Simulation summary

Formula	Space group	Functional	Remark	Result
GeTiO4	P2_1/c, monoclinic	r²SCAN	-	cell volume V 118.4 Å³; number of atoms in the cell 12
NiHPO4·4H2O	P1, triclinic	GGA-PBEsol	-	cell volume V (19 atoms) 150.1 Å³
HfPtCuIn	F-43m	WC	-	cell volume V (16 atoms) 268.3 Å³; volume per atom 16.77 Å³
In3Ge2	P2/m, monoclinic	r²SCAN	-	cell volume V (20 atoms) 517.2 Å³
Ti5NbSb2	P-4m2, tetragonal	PET-MAD-S 1.6 (machine-learned potential)	-	cell volume V 141.6 Å³; number of atoms in the cell 8; volume per atom 17.70 Å³
Cs2PtC2	P-3m1, trigonal	AM05	-	cell volume V 145.3 Å³; number of formula units Z 1; volume per atom 29.06 Å³
Ti3C2As	P6_3/mmc, hexagonal	r²SCAN	-	cell volume V 146.3 Å³; number of formula units Z 2; volume per atom 12.19 Å³
TiTaWRu	P4mm, tetragonal	GGA-PBEsol	-	cell volume V (4 atoms) 61.77 Å³
Cs2TlCeI6	Fm-3m, cubic	r²SCAN+U	-	cell volume V (40 atoms) 2170 Å³
TiNbN2	Fd-3m	MACE-MPA-0 (machine-learned potential)	-	cell volume V 652.1 Å³; number of atoms in the cell 64
YZr4N2	R-3m, rhombohedral	r²SCAN	-	cell volume V (hexagonal axes) 375.7 Å³; number of atoms in the cell 21
Li2Ti2O5	C2/m	r²SCAN	-	cell volume V 354.2 Å³; number of formula units Z 4
PbAl2SnO6	Amm2, orthorhombic	GGA-PBEsol	-	cell volume V (Z = 2) 225.3 Å³
ZnGeSi2N4	I-4, tetragonal	MACE-MPA-0 (machine-learned potential)	-	cell volume V 185.3 Å³; number of formula units Z 2
PtAgCu2	R-3m, rhombohedral	EAM (force field)	-	cell volume V (hexagonal axes) 166.3 Å³; number of atoms in the cell 12
Y4AsP2	P4/mmm, tetragonal	GGA-PBE	-	cell volume V (7 atoms) 180.8 Å³; volume per atom 25.83 Å³
CaMnAl9	P63/mmc	r²SCAN	-	cell volume V (Z = 2) 391.8 Å³
WReS4	C2/m, monoclinic	rev-vdW-DF2	-	cell volume V (24 atoms) 425.6 Å³
Mo3Pt	Pm-3m	LDA	-	cell volume V 59.13 Å³; number of atoms in the cell 4; volume per atom 14.78 Å³
Li9Ag3As4	I-42m, tetragonal	r²SCAN+rVV10	-	cell volume V 479.0 Å³; number of formula units Z 2
GdSbS	P4/nmm	r²SCAN	-	cell volume V (Z = 2) 145.7 Å³
Cu2InAlO4	C2/c, monoclinic	r²SCAN	-	cell volume V 373.4 Å³; number of formula units Z 4
TaAl2	P6/mmm, hexagonal	LDA	-	cell volume V 46.59 Å³; number of formula units Z 1; volume per atom 15.53 Å³
BaYNi10	Pmmm, orthorhombic	r²SCAN	-	cell volume V (12 atoms) 168.6 Å³; volume per atom 14.05 Å³
Hg	P6/mmm, hexagonal	optB88-vdW	-	cell volume V 88.24 Å³; number of atoms in the cell 3
HgZnSeTe	R3m, rhombohedral	Stillinger-Weber (force field)	-	cell volume V (hexagonal axes, 12 atoms) 338.7 Å³
LaTa2SbO9	Cmcm, orthorhombic	r²SCAN+D4	-	cell volume V (Z = 4) 694.7 Å³
GaSe	P-1, triclinic	PBE+D3(BJ)	-	cell volume V 95.59 Å³; number of formula units Z 2
InLaPt2Al2	P-3m1, trigonal	r²SCAN+SOC	-	cell volume V (6 atoms) 120.9 Å³
CrAl3O6	R3	GGA-PBE	-	cell volume V (hexagonal axes) 272.9 Å³; number of formula units Z 3; volume per atom 9.097 Å³
SrHI3O9	P2_1/c, monoclinic	revPBE	it relaxed far from the starting structure	cell volume V 987.8 Å³; number of atoms in the cell 56
Y2RuPdZn	Imm2	PET-OMat-S (machine-learned potential)	-	cell volume V (Z = 2) 204.2 Å³; volume per atom 20.42 Å³